First-principles data

r2SCAN+rVV10 predicts that a-Si0.06C0.94 (density 2.168 g/cm³) (remark: a learned potential made the glass) has a modulus of elasticity of 228.318 GPa, an average coordination number of 3.125, an average distance between bonded atoms of 1.508 Å, a formation energy relative to the pure elements of 0.612 eV/atom and a pressure of -3.460 GPa.

r2SCAN+rVV10 predicts that a-H6O9Si85 (density 2.171 g/cm³) (remark: a learned potential made the glass) has a modulus of elasticity of 96.452 GPa, an average distance between bonded atoms of 2.297 Å, a formation energy relative to the pure elements of -0.119 eV/atom and a pressure of -1.409 GPa.

r2SCAN+rVV10 gives a-B0.48C0.18H0.18Si0.16 (density 1.914 g/cm³) (remark: a learned potential made the glass) a modulus of elasticity of 123.440 GPa, an average coordination number of 4.555, an average distance between bonded atoms of 1.820 Å, a formation energy relative to the pure elements of 0.230 eV/atom and a pressure of -2.494 GPa.

r2SCAN+rVV10 predicts that a-Si0.47B0.53 (density 2.061 g/cm³) (remark: a learned potential made the glass) has a modulus of elasticity of 134.099 GPa, an average coordination number of 4.873, an average distance between bonded atoms of 2.029 Å, a formation energy relative to the pure elements of 0.322 eV/atom and a pressure of -4.768 GPa.

r2SCAN+rVV10 predicts that a-Si–N (90 at.% Si and 10 at.% N, density 2.263 g/cm³) (remark: a learned potential made the glass) has a modulus of elasticity of 117.918 GPa, an average distance between bonded atoms of 2.287 Å, a formation energy relative to the pure elements of 0.099 eV/atom and a pressure of -2.813 GPa.

r2SCAN+rVV10 gives amorphous C64H26B10 at 2.076 g/cm³ (remark: a learned potential made the glass) a modulus of elasticity of 210.491 GPa, an average coordination number of 3.375, an average distance between bonded atoms of 1.491 Å, a formation energy relative to the pure elements of 0.286 eV/atom and a pressure of 5.357 GPa.

r2SCAN+rVV10 predicts that a-B55C45 (density 2.778 g/cm³) (remark: a learned potential made the glass) has a modulus of elasticity of 451.972 GPa, an average coordination number of 4.507, an average distance between bonded atoms of 1.639 Å, a formation energy relative to the pure elements of 0.365 eV/atom and a pressure of 12.840 GPa.

r2SCAN+rVV10 predicts that amorphous C60B30H10 at 1.807 g/cm³ (remark: a learned potential made the glass) has a modulus of elasticity of 151 GPa, an average coordination number of 3.33, an average distance between bonded atoms of 1.535 Å, a formation energy relative to the pure elements of 0.384 eV/atom and a pressure of -1.1 GPa.

r2SCAN+rVV10 predicts that a-B44C56 (density 2.977 g/cm³) (remark: a learned potential made the glass) has a modulus of elasticity of 536.172 GPa, an average coordination number of 4.390, an average distance between bonded atoms of 1.611 Å, a formation energy relative to the pure elements of 0.474 eV/atom and a pressure of 22.243 GPa.